orthorhombic CuGdIr (space group Imma) by r2SCAN+rVV10 => shear modulus 55 GPa, Young's modulus 148 GPa
MgRuIrGe (space group F-43m) by PET-OMat-S (machine-learned potential) => energy of formation -0.30 eV per atom
defect-spinel Al2S3, Cl at the S position, Wyckoff site 16h, x = 0, y = 0.01, z = 0.08, growth conditions giving the lowest defect formation energy by r2SCAN with HSE06 band edges => formation energy with Fermi level in mid gap -0.36 eV
monoclinic AgC5O3NH4S (space group C2), hole-type charge carriers by HSE06 + spin-orbit coupling (remark: The holes are so heavy that they may hop rather than move in bands, which the calculation assumes) => Seebeck coefficient at 900 K (doping 1e+18 per cm³) 806 μV/K, Seebeck coefficient at 900 K (doping 1e+19 per cm³) 607 μV/K, Seebeck coefficient at 900 K (doping 1e+20 per cm³) 409 μV/K, Seebeck coefficient at 900 K (doping 1e+21 per cm³) 210 μV/K
beta-Si2U (space group P6/mmm) by LDA => theoretical band gap 0.00 eV
tetragonal AgAlCd2O4 (space group I-42m), Li at the Cd position, in equilibrium with the host's decomposition products by r2SCAN with HSE06 band edges (remark: further charges may be stable) => formation energy with Fermi level at valence band top (charge 0) 1.59 eV, formation energy with Fermi level at valence band top (charge -1) 2.45 eV
cubic F3Mg3N(100) surface (space group Pm-3m), Mg2NF-terminated, with MgF2 beneath, from the bulk band edges by r2SCAN => surface electron affinity 0.73 eV
rhombohedral B5P3Sb2 (space group R3m), (0001) in-plane biaxial strain of +1% by PBEsol => energy relative to the unstrained cell 2.907 meV/atom, mean in-plane stress, positive in tension 3.275 GPa
triclinic Cu2O15V6(001) surface (space group P-1), Cu-terminated, with Cu, 2 O and 2 O beneath by r2SCAN => work function 4.96 eV
BaYSe2F (space group P4/mmm), holes by r2SCAN + spin-orbit coupling => Seebeck coefficient at 600 K (doping 1e+18 per cm³) 548 μV/K, Seebeck coefficient at 600 K (doping 1e+19 per cm³) 353 μV/K, Seebeck coefficient at 600 K (doping 1e+20 per cm³) 183 μV/K, Seebeck coefficient at 600 K (doping 1e+21 per cm³) 101 μV/K
triclinic C4H5AgN4S2 (space group P-1) by r2SCAN+rVV10 shifted to the HSE06 gap => refractive index at long wavelengths 1.90, electronic permittivity 3.61, refractive index at 589 nm 1.95, birefringence at long wavelengths 0.398, birefringence at 589 nm 0.439, Abbe number 22
monoclinic CaO14P4Sn3 (space group P2_1/c) by r2SCAN shifted to the HSE06 gap => refractive index at long wavelengths 1.94, electronic permittivity 3.78, refractive index at 589 nm 2.07, birefringence at long wavelengths 0.238, birefringence at 589 nm 0.398, Abbe number 7.3